Computed values

Ti6GaSb2 in P-62m
functional: DFT-r2SCAN
E above hull: 16 meV/atom
atomization energy per atom: 4.54 eV atom⁻¹
Fermi-level density of states: 0.47 per eV per atom
unrenormalized Sommerfeld coefficient γ_0: 9.90 mJ/(mol K²)
volumetric mass density: 6.13 g/cc
formation enthalpy with spin-orbit coupling: -0.532 eV atom⁻¹